DFT results

Within r2SCAN meta-GGA, CrFeB (space group Fmmm) is found to have a resistivity times mean free path along worst axis of 50.6 ×10⁻¹⁶ Ω m².